Simulation summary

Rb2SnBr2I2 [I4/mmm] by PBEsol → cell volume V (Z = 2) 596.7 Å³, volume per atom 42.62 Å³
AgGaTeS [Cc] by r2SCAN+rVV10 → cell volume V 405.4 Å³, number of formula units Z 4
Cr2AgS4 [C2/m] by PBEsol → unit cell volume (Z = 2) 243.0 Å³
Ca36SnN12Te17 [C2] by r²SCAN → unit cell volume (Z = 2) 3300 Å³
Li2RhAlO4 [P-3m1] by MACE-MPA-0 (machine-learned potential) → cell volume V 90.17 Å³, number of atoms in the cell 8
NaLi2Sb [Fm-3m] by PET-MAD-S 1.6+D3(BJ) (machine-learned potential) → volume of the unit cell (16 atoms) 299.8 Å³, volume per atom 18.74 Å³
LaAg2Al2 [I4/mmm] by LDA → unit cell volume (Z = 2) 203.4 Å³
C6H4Ag2AsNO6 [P21] by r2SCAN+rVV10 → unit-cell volume (80 atoms) 942.4 Å³
MgZnGe2O6 [R3] by MACE-MPA-0+D3(BJ) (machine-learned potential) → unit-cell volume (hexagonal axes) 299.6 Å³, number of formula units Z 3, volume per atom 9.987 Å³
RbTlIn2Te4 [I422] by HSEsol → volume of the unit cell (Z = 2) 535.2 Å³
Zr3CN2 [P-3m1] by PET-MAD-S 1.6 (machine-learned potential) → conventional cell volume 74.89 Å³, number of atoms in the cell 6
Sc2ReTc3 [P63/mmc] by r²SCAN → cell volume 202.3 Å³, number of formula units Z 2
La4CS2 [Cmmm] by HSE06 → cell volume (14 atoms) 387.7 Å³
CdHg4Te5 [I-4m2] by Stillinger-Weber (force field) → volume of the unit cell 675.1 Å³, number of formula units Z 2
ZrFe6Ge6 [P6/mmm] by PET-OMat-S (machine-learned potential) → conventional cell volume 179.8 Å³, number of formula units Z 1, volume per atom 13.83 Å³
Zr3SiO8 [C2/m] by PBEsol → unit cell volume (Z = 2) 273.3 Å³
W4BS [I-4m2] by AM05 → volume of the unit cell 167.7 Å³, number of formula units Z 2
tolbachite (cupric chloride) by r2SCAN+D3(BJ) (remark: doubtful: a missing or small moment may come from starting with too little spin, or none) → conventional cell volume (Z = 2) 124.4 Å³
MgCeSn [I4/mmm] by HSE06 (remark: doubtful) → unit cell volume (12 atoms) 337.2 Å³, volume per atom 28.10 Å³
NaCuSe [P4/nmm] by r2SCAN+rVV10 → unit cell volume (Z = 2) 109.6 Å³
TaMoAs2Cl2 [Cm] by PBE+D3(BJ) → volume of the unit cell 222.0 Å³, number of atoms in the cell 12
YGaO3 [P4mm] by HSE06+D3 → unit cell volume 61.38 Å³, number of formula units Z 1
Mg3SnO [Pm-3m] by r2SCAN+rVV10 → cell volume V 81.30 Å³, number of formula units Z 1
NbSi3CGe3 [Pmm2] by HSE06 → conventional cell volume (8 atoms) 151.2 Å³